Calculated properties

When C11H14OS in P-1 is calculated with r²SCAN+rVV10, the abs(CQ) for S is 37.4 MHz and the highest NQR transition frequency for S is 20.5 MHz.

When LaZnGa6 in P4/mmm is calculated with r2SCAN, the abs(CQ) for Zn is 0.647 MHz and the highest NQR transition frequency for Zn is 0.194 MHz.

When C19H10ClNO4 in Cc is calculated with r²SCAN+rVV10, the abs(CQ) for Cl is 69.6 MHz and the highest NQR transition frequency for Cl is 35.0 MHz.

We ran r²SCAN+U on trirutile-type MnSb2O6 and found that its abs(CQ) for Sb is 49.0 MHz and its highest NQR transition frequency for Sb is 14.5 MHz.

We ran r2SCAN on BaMg2RhGa in P4/mmm and found that its abs(CQ) for Ga is 73.2 MHz and its highest NQR transition frequency for Ga is 36.6 MHz.

When Ga5Cu2Ca in Immm is calculated with r2SCAN, the abs(CQ) for Cu is 7.23 MHz and the highest NQR transition frequency for Cu is 3.75 MHz.

When MnGa2S4 in P-42m is calculated with r2SCAN, the abs(CQ) for Ga is 2.15 MHz, the highest NQR transition frequency for Ga is 1.20 MHz, the EFG tensor eigenvalue Vzz for S is -10.8 ×10²¹ V/m², the EFG asymmetry (S) is 0.61, the abs(CQ) for S is 18.2 MHz and the highest NQR transition frequency for S is 9.65 MHz.

We ran r2SCAN on Na3PdGa3O8 in R-3m and found that its abs(CQ) for Ga is 12.2 MHz and its highest NQR transition frequency for Ga is 6.10 MHz.

When CdCa2SrBr8 in P2/m is calculated with r²SCAN+rVV10, the abs(CQ) for Ca is 0.567 MHz, the highest NQR transition frequency for Ca is 0.118 MHz, the EFG tensor eigenvalue Vzz for Cd is 3.00 ×10²¹ V/m² and the EFG asymmetry (Cd) is 0.10.

When RhNiSc2 in P4/mmm is calculated with r2SCAN, the abs(CQ) for Ni is 0.262 MHz, the highest NQR transition frequency for Ni is 0.131 MHz, the EFG tensor eigenvalue Vzz for Rh is -2.07 ×10²¹ V/m² and the EFG asymmetry (Rh) is 0.00.

When Zn2MnCl6 in C2/c is calculated with r²SCAN+U+rVV10, the abs(CQ) for Mn is 9.95 MHz and the highest NQR transition frequency for Mn is 2.78 MHz.

We ran r2SCAN on Mo2W5Nb in I4/mmm and found that its abs(CQ) for Mo is 1.10 MHz and its highest NQR transition frequency for Mo is 0.327 MHz.

We ran r²SCAN+rVV10 on ScCsP2SeS6 in C2 and found that its abs(CQ) for Sc is 4.99 MHz, its highest NQR transition frequency for Sc is 1.02 MHz, its EFG tensor eigenvalue Vzz for P is 2.50 ×10²¹ V/m², its EFG asymmetry (P) is 0.21, its EFG tensor eigenvalue Vzz for Se is -49.4 ×10²¹ V/m² and its EFG asymmetry (Se) is 0.39.

We ran r2SCAN on CaOHF in Pmn21 and found that its abs(CQ) for O is 7.53 MHz, its highest NQR transition frequency for O is 2.26 MHz, its EFG tensor eigenvalue Vzz for H is 4.06 ×10²¹ V/m², its EFG asymmetry (H) is 0.03, its abs(CQ) for H is 0.280 MHz and its highest NQR transition frequency for H is 0.212 MHz.

When CHF2KO4S2 in P21/c is calculated with r²SCAN+rVV10, the abs(CQ) for H is 0.194 MHz, the highest NQR transition frequency for H is 0.154 MHz, the EFG tensor eigenvalue Vzz for C is -4.54 ×10²¹ V/m² and the EFG asymmetry (C) is 0.66.

We ran r2SCAN on CoNaS2 in P-3m1 and found that its abs(CQ) for Co is 16.0 MHz, its highest NQR transition frequency for Co is 3.43 MHz, its EFG tensor eigenvalue Vzz for S is -2.59 ×10²¹ V/m², its EFG asymmetry (S) is 0.00, its abs(CQ) for S is 4.35 MHz and its highest NQR transition frequency for S is 2.17 MHz.

We ran r²SCAN+rVV10 on RbNaAl2Br8 in R-3 and found that its abs(CQ) for Na is 0.207 MHz, its highest NQR transition frequency for Na is 0.104 MHz, its EFG tensor eigenvalue Vzz for Al is -0.16 ×10²¹ V/m², its EFG asymmetry (Al) is 0.00, its abs(CQ) for Al is 0.566 MHz and its highest NQR transition frequency for Al is 0.170 MHz.

When RuFeBaAs2 in I-4m2 is calculated with r2SCAN, the abs(CQ) for As is 10.5 MHz and the highest NQR transition frequency for As is 5.96 MHz.

When Sr2Pd4GaSb3 in P-4m2 is calculated with r2SCAN, the abs(CQ) for Ga is 16.3 MHz and the highest NQR transition frequency for Ga is 8.16 MHz.

We ran r²SCAN+U on CuBa3Sb2O9 in C2/m and found that its abs(CQ) for Sb is 66.7 MHz and its highest NQR transition frequency for Sb is 17.7 MHz.

We ran r²SCAN+rVV10 on La3MgO in Cmmm and found that its abs(CQ) for O is 0.314 MHz and its highest NQR transition frequency for O is 0.094 MHz.

When CaMnIn4S8 in R3m is calculated with r2SCAN, the abs(CQ) for Mn is 1.12 MHz and the highest NQR transition frequency for Mn is 0.334 MHz.

When Zn2MoTi5 in I4/mmm is calculated with r2SCAN, the abs(CQ) for Zn is 10.7 MHz and the highest NQR transition frequency for Zn is 3.22 MHz.

When SrGeAs2O8 in C2/m is calculated with r2SCAN, the abs(CQ) for Ge is 20.6 MHz, the highest NQR transition frequency for Ge is 3.42 MHz, the EFG tensor eigenvalue Vzz for As is -7.63 ×10²¹ V/m², the EFG asymmetry (As) is 0.03, the abs(CQ) for As is 57.4 MHz and the highest NQR transition frequency for As is 28.7 MHz.

When Rb2ScI6O18 in R-3 is calculated with r2SCAN, the abs(CQ) for Sc is 1.57 MHz, the highest NQR transition frequency for Sc is 0.337 MHz, the EFG tensor eigenvalue Vzz for I is -52.3 ×10²¹ V/m², the EFG asymmetry (I) is 0.23, the abs(CQ) for I is 871 MHz and the highest NQR transition frequency for I is 258 MHz.

When C16H14Cu2I2N4S2 in P21/c is calculated with r²SCAN+rVV10, the abs(CQ) for S is 35.1 MHz, the highest NQR transition frequency for S is 19.6 MHz, the EFG tensor eigenvalue Vzz for I is 26.8 ×10²¹ V/m², the EFG asymmetry (I) is 0.50, the abs(CQ) for I is 446 MHz and the highest NQR transition frequency for I is 128 MHz.

When BeBiRbS3 in P21/m is calculated with r²SCAN+rVV10, the abs(CQ) for Bi is 123 MHz, the highest NQR transition frequency for Bi is 20.2 MHz, the EFG tensor eigenvalue Vzz for Be is -0.31 ×10²¹ V/m², the EFG asymmetry (Be) is 0.03, the abs(CQ) for Be is 0.402 MHz and the highest NQR transition frequency for Be is 0.201 MHz.

We ran r2SCAN on CuPtCaSi2 in I-4m2 and found that its abs(CQ) for Cu is 4.29 MHz, its highest NQR transition frequency for Cu is 2.15 MHz and its EFG asymmetry (Si) is 0.92.

We ran r2SCAN on CoInSn in Fddd and found that its abs(CQ) for In is 314 MHz, its highest NQR transition frequency for In is 47.8 MHz, its EFG tensor eigenvalue Vzz for Sn is -13.0 ×10²¹ V/m² and its EFG asymmetry (Sn) is 0.03.

We ran r²SCAN+U on MnBa2B6O12 in R-3 and found that its abs(CQ) for Mn is 17.8 MHz, its highest NQR transition frequency for Mn is 5.34 MHz, its EFG tensor eigenvalue Vzz for B is 2.56 ×10²¹ V/m², its EFG asymmetry (B) is 0.66, its abs(CQ) for B is 2.51 MHz and its highest NQR transition frequency for B is 1.34 MHz.

We ran r2SCAN on SrAsF5 in Pbcm and found that its abs(CQ) for As is 151 MHz and its highest NQR transition frequency for As is 75.5 MHz.

We ran r²SCAN+U on Mn2ZnK3F9 in P-3m1 and found that its abs(CQ) for Mn is 0.693 MHz and its highest NQR transition frequency for Mn is 0.208 MHz.